DFT-LDA run on ScN (P6_3/mmc) finished: unit cell volume (Z = 2) = 51.52 Å³, volume per atom = 12.88 Å³